Rb2TlMnCl6 [P-1, triclinic]
functional: r2SCAN+U+rVV10
net magnetic moment: 0.00 μB per formula unit

CaCdW2O8 [I-4, tetragonal]
functional: r2SCAN+rVV10
net magnetic moment: 0.00 μB per formula unit

Y2O2(O2) [P31m, trigonal]
functional: r²SCAN
net magnetic moment: 0.00 μB per formula unit

L12 TiPd3
functional: r²SCAN
net magnetic moment: 0.00 μB per formula unit

Ag2GeS3 [Cmc2_1, orthorhombic]
functional: HSE06
net magnetic moment: 0.00 μB per formula unit

CuFe2S6 [Pnnm]
functional: PBE
net magnetic moment: 0.00 μB per formula unit

Ti3BC [R-3m, rhombohedral]
functional: r²SCAN
net magnetic moment: 0.00 μB per formula unit

KGaTiO4 [I-4, tetragonal]
functional: r²SCAN
net magnetic moment: 0.00 μB per formula unit

LiVMoO6 [Cm, monoclinic]
functional: r2SCAN+U
net magnetic moment: 0.00 μB per formula unit

Mn3InAl5 [P4/nmm, tetragonal]
functional: r²SCAN
net magnetic moment: 0.00 μB per formula unit

Mo2VS6 [C2/m, monoclinic]
functional: r2SCAN+rVV10
remark: another spin order may be lower
net magnetic moment: 0.61 μB per formula unit

SmMnO3 [R-3, rhombohedral]
functional: r2SCAN+U
remark: 4f moments left out
net magnetic moment: 4.0 μB per formula unit

Ba3Zn3Bi4 [C2/c, monoclinic]
functional: r²SCAN
net magnetic moment: 0.00 μB per formula unit

BaPdSc2O6 [P-1]
functional: r²SCAN
net magnetic moment: 0.00 μB per formula unit

FeSn2 [Fddd]
functional: LDA
net magnetic moment: 2.00 μB per formula unit

Pr4FeSn8 [Pmm2]
functional: r²SCAN
remark: 4f moments left out
net magnetic moment: 0.00 μB per formula unit